First-principles data

r2SCAN's bands with HSE06's correction to the gap (with spin-orbit coupling) run on tetragonal ordered Mg0.5Zn0.5Te in I-42d, temperature: 300, carriers: electrons, doping: 19 finished: calculated energy gap including spin-orbit interaction = 2.54 eV
HSE06, changed by as much as spin-orbit coupling changes PBE's run on tetragonal Cu2GaS2Br in I-4m2, gap: HSE06, wavelength: 589, thickness: 500 finished: calculated energy gap including spin-orbit interaction = 1.66 eV
HSE run on monoclinic Cs4Ag3AuI8 in Pm finished: calculated energy gap including spin-orbit interaction = 2.81 eV
derived from HSE06 and from r2SCAN's bands fitted to HSE06's (with spin-orbit coupling) run on rhombohedral Bi2MgI2 in R-3m, temperature: 300, bands: hse06, carriers: holes, doping: 19 finished: calculated energy gap including spin-orbit interaction = 0.45 eV